Computed values

[r²SCAN+D3] Ag4V2O7 (Pbca, #61): unit cell volume (208 atoms) = 2746 Å³
[r2SCAN] ScTi2Pb (Cmcm, #63): unit cell volume = 336.3 Å³, number of formula units Z = 4
[PBEsol] PdPtGe (P4/nmm): unit cell volume (6 atoms) = 93.45 Å³
[LDA] ordered Sn0.25Ge0.75S (C2/m, #12): unit cell volume (16 atoms) = 318.1 Å³
[PET-OMat-S (machine-learned potential)] AlBi2FeO6 (R3, #146): unit cell volume (hexagonal axes) = 364.2 Å³, number of atoms in the cell = 30
[r2SCAN] Sc3Ru3SiP2 (P-62m): unit cell volume = 135.6 Å³, number of atoms in the cell = 9, volume per atom = 15.07 Å³
[HSE06] CaZrO3 (I4/mcm, #140): unit cell volume (Z = 4) = 263.1 Å³
[rMS-RPBEl] Ta3MoN2 (P3m1, #156): unit cell volume (Z = 1) = 78.62 Å³
[PBEsol] RuPt2 (C2/m): unit cell volume = 86.68 Å³, number of atoms in the cell = 6, volume per atom = 14.45 Å³
[r²SCAN+rVV10] Ta4Pt5Pd (P4/mmm, #123): unit cell volume (10 atoms) = 158.0 Å³
[MACE-MPA-0 (machine-learned potential)] L12 Ni3Ge (Pm-3m): unit cell volume = 45.74 Å³, number of formula units Z = 1, volume per atom = 11.44 Å³
[r2SCAN] YRuAl (Cmcm): unit cell volume = 439.7 Å³, number of formula units Z = 8
[r²SCANh] CuNbO3F (P-1, #2): unit cell volume (Z = 2) = 149.0 Å³, volume per atom = 12.42 Å³
[r2SCAN] Ba5GeTa36O96 (C2, #5): unit cell volume = 3627 Å³, number of formula units Z = 2
[r²SCAN+rVV10] KPtBe2 (R-3m, #166): unit cell volume (hexagonal axes) = 234.5 Å³, number of atoms in the cell = 12
[r²SCAN+U] scheelite-type SrMoO4: unit cell volume = 350.9 Å³, number of atoms in the cell = 24, volume per atom = 14.62 Å³
[PET-OMat-S (machine-learned potential)] AgGa2Ge (P4/mmm, #123) (remark: doubtful: it relaxed to a cell whose proportions differ from the given one's by over 8%): unit cell volume (Z = 1) = 76.13 Å³, volume per atom = 19.03 Å³
[r2SCAN] AlPt2Zn2Ga2 (R-3m): unit cell volume (hexagonal axes, 21 atoms) = 324.4 Å³, volume per atom = 15.45 Å³
[HSE06] CsYS2 (R3m, #160): unit cell volume (hexagonal axes, 12 atoms) = 349.0 Å³
[PBEsol] AlIn3Te4 (Pm-3m): unit cell volume = 224.1 Å³, number of atoms in the cell = 8
[vdW-DF-cx] Zr2Ru (I4/mmm, #139): unit cell volume (Z = 2) = 111.3 Å³, volume per atom = 18.55 Å³
[PET-OMAD-S (machine-learned potential)] Rb2TiBr4I2 (C2/m): unit cell volume (18 atoms) = 615.6 Å³
[PET-MAD-S 1.6 (machine-learned potential)] α-NaVO3: unit cell volume = 552.8 Å³, number of atoms in the cell = 40
[r2SCAN] Y3RhNi (P2_1/m, #11): unit cell volume = 230.2 Å³, number of formula units Z = 2